Computed values

When CuAl$_{3}$O$_{6}$ (#33) is calculated with DFT-r2SCAN, the maximum local magnetic moment is 1.03 μB, the magnetization is 0.00 T and the energy change from FM to the most stable non-FM ordering is -4 meV per magnetic atom.